{"formula": "Zr₅Si₃N", "sg": "P6₃/mcm", "xc": "r²SCAN", "charge-current spin polarization Pj (majority spin positive) [%]": 0.00, "lowest plasma frequency ωp along any direction [eV]": 2.24, "max. eigenvalue of the ωp tensor [eV]": 3.27, "electron mean free path–resistivity product λρ_0 [10⁻¹⁶ Ω m²]": 27.4, "ρλ along the best axis [10⁻¹⁶ Ω m²]": 19.0, "ρ × λ (worst-case axis) [10⁻¹⁶ Ω m²]": 35.2}
{"formula": "AlTaCo₂", "sg": "Fm3̄m", "xc": "r²SCAN", "charge-current spin polarization Pj (majority spin positive) [%]": 100, "lowest plasma frequency ωp along any direction [eV]": 3.23, "max. eigenvalue of the ωp tensor [eV]": 3.23, "electron mean free path–resistivity product λρ_0 [10⁻¹⁶ Ω m²]": 24.9, "ρλ along the best axis [10⁻¹⁶ Ω m²]": 24.9, "ρ × λ (worst-case axis) [10⁻¹⁶ Ω m²]": 24.9}